Simulation summary

## Fe2CoNi in R-3m
DFT (r2SCAN) results
remark: another spin order may be lower
total magnetic moment: 8.0 μB/formula unit

## CaMgAlPN4 in I-4
DFT (r2SCAN) results
magnetic moment per formula unit: 0.00 μB

## Ra2BaTe3 in P-3m1
hybrid DFT (HSE06) results
net magnetic moment: 0.00 μB per formula unit

## Fe3Pt in P6_3/mmc
DFT (r2SCAN) results
magnetic moment: 9.24 μB/formula unit

## Y3C3SBr in C2/m
r2SCAN+rVV10 results
magnetic moment: 0.00 μB/formula unit

## TlTa2Se4 in P3m1
vdW-DF-cx results
net magnetic moment: 0.00 μB per formula unit

## MnCuCo2Pt2Ni2 in P4/mmm
DFT (PBE) results
remark: another spin order may be lower
magnetic moment: 8.35 μB/formula unit

## half-Heusler MgCuSn
DFT (r2SCAN) results
magnetic moment: 0.00 μB/formula unit

## Lu2Pt in Pnma
r2SCAN+rVV10 results
magnetic moment per formula unit: 0.00 μB

## Lu2Co3Be14 in R-3m
DFT (r2SCAN) results
total magnetic moment per formula unit: 1.40 μB

## Na2NpSnS4 in P2/m
DFT (r2SCAN) results
net moment: 0.00 μB/formula unit

## CuTiS2 in C2/m
r2SCAN+rVV10 results
total spin moment: 0.00 μB/formula unit

## HfCr6Ga6 in Immm
DFT (PBE) results
magnetic moment: 0.00 μB per formula unit

## U4RhGa12 in Im-3m
DFT (r2SCAN) results
net magnetic moment per formula unit: 0.00 μB

## Pt4NiCu3 in P4/mmm
DFT (r2SCAN) results
remark: another spin order may be lower
total magnetic moment per formula unit: 1.85 μB

## BaCu2GeTe4 in Ama2
r2SCAN+rVV10 results
total magnetic moment per formula unit: 0.00 μB

## GeO2 in C2/c
DFT (r2SCAN) results
net magnetic moment: 0.00 μB/formula unit

## PdIn2SiSe6 in P-1
r2SCAN+rVV10 results
net magnetic moment per formula unit: 0.00 μB

## L10 FePt in P4/mmm
DFT (PBEsol) results
total spin moment per formula unit: 3.33 μB

## Li2SrSiO4 in P3_121
hybrid DFT (HSE06) results
magnetic moment: 0.00 μB/formula unit

## Ca2V3O7 in P1
r2SCAN+U results
net magnetic moment per formula unit: 5.00 μB

## LaMnSi2 in Cmcm
DFT (r2SCAN) results
net moment: 0.00 μB per formula unit

## Na9Tl3Bi4 in Pm-3m
r2SCAN+rVV10 results
net moment: 0.00 μB per formula unit

## In3SbSe3 in P3m1
r2SCAN+rVV10 results
magnetic moment per formula unit: 0.00 μB

## Rb2MgCl4 in Pnma
DFT (r2SCAN) results
total magnetic moment per formula unit: 0.00 μB

## V2WMoTe8 in P3m1
revTPSS results
remark: another spin order may be lower
magnetic moment: 1.83 μB per formula unit

## SrLaAu4 in Imm2
DFT (r2SCAN) results
net moment: 0.00 μB per formula unit

## GdTi4C2O4 in Cmcm
DFT (r2SCAN) results
remark: the magnetic order is undecided
magnetic moment per formula unit: 6.8 μB

## Zr3Tl2B4 in R-3m
DFT (r2SCAN) results
net moment: 0.00 μB per formula unit

## ScMoO3 in R-3
r2SCAN+U results
total magnetic moment: 0.00 μB/formula unit

## Bi3AsSe3 in P2_1/m
hybrid DFT (HSE06) results
total magnetic moment per formula unit: 0.00 μB

## SnBrCl in Pnma
HSEsol results
net magnetic moment: 0.00 μB per formula unit